First-principles data

According to r2SCAN meta-GGA, TaFe3 (P4/mmm) has a magnetocrystalline anisotropy field from self-consistent r2SCAN calculations of -9.7 T, a κ (magnetic hardness, r2SCAN, self-consistent) of 0.00, an upper bound on the magnetic energy product calculated self-consistently with r²SCAN of 0 kJ/m³ and a magnetic polarization (J = μ_0M) from r2SCAN of 1.31 T.